{"formula": "Ca4O3(OH)2", "sg": "P-3m1", "xc": "r2SCAN+rVV10", "remark": "has imaginary modes; without LO-TO splitting", "highest Γ-point phonon frequency [cm^-1]": 3804}
{"formula": "Ti₂CO", "sg": "I4₁/amd", "xc": "r²SCAN", "average Ti Bader charge [e]": 1.74, "average C Bader charge [e]": -2.03, "average O Bader charge [e]": -1.45}
{"formula": "Hf₂ZrWN₄", "sg": "P3m1", "xc": "HSE", "remark": "doubtful: it includes the strain energy of another functional's geometry", "E_form [eV atom⁻¹]": -1.25}
{"formula": "scheelite-type LuVO4", "sg": "I41/a", "case": "F on O's site, in the growth that favours it most", "xc": "r2SCAN with HSE06 band edges", "defect formation energy at mid-gap [eV]": -0.11}
{"formula": "Ag₂SiO₃", "sg": "P2₁2₁2₁", "case": "F_O defect, 4a position, fractional coordinates 0.1, 0.94, 0.96, equilibrated with the crystal's decomposition phases", "xc": "r2SCAN with HSE06 band edges", "remark": "further charges may be stable", "E_form at the VBM (q = +1) [eV]": -0.03, "E_form at the VBM (q = 0) [eV]": 1.90}
{"formula": "Sr2SnSe3", "sg": "C2/c", "xc": "r2SCAN+rVV10", "b-axis hole mass mh,b [m₀]": 0.20, "hole effective mass mh* at 3° from [100] [m₀]": 4.2, "hole effective mass mh* at 3° from the (001) normal [m₀]": 11}
{"formula": "titanium hafnium tantalum oxide glass (Ti₀.₅₇Hf₀.₂₆Ta₀.₁₇O₂.₀₈₅)", "xc": "r2SCAN+rVV10", "remark": "a learned potential made the glass", "Cahill-Pohl minimum thermal conductivity at 300 K [W/m-K]": 1.0, "Cahill–Pohl κ_min in the high-temperature limit [W/m-K]": 1.1, "compressional wave velocity [km s⁻¹]": 5.13, "shear wave speed [km s⁻¹]": 2.70}
{"formula": "VGa3", "sg": "I4/mmm", "case": "Al substituting for Ga (site 2 of 2), 1 in 27", "xc": "r²SCAN", "energy of substitution [eV]": -0.30}